DFT results

[HSE] hexagonal BN, B_N-B_N associate: μ_spin(q = +1) = 1 μ_B, μ_spin(q = 0) = 0 μ_B, μ_spin(q = -1) = 1 μ_B, μ_spin(q = -2) = 0 μ_B
[HSE] alpha-Al2O3 in R-3c, Ga_Al-Si_Al associate: μ_spin(q = +1) = 0 μ_B, μ_spin(q = -1) = 0 μ_B
[HSE] quartz (SiO2) in P3221, As_Si-F_i associate: μ_spin(q = +1) = 1 μ_B, μ_spin(q = 0) = 0 μ_B
[HSE] 4H-SiC in P63mc, Sc on Si's site next to interstitial H: μ_spin(q = 0) = 0 μ_B, μ_spin(q = -2) = 0 μ_B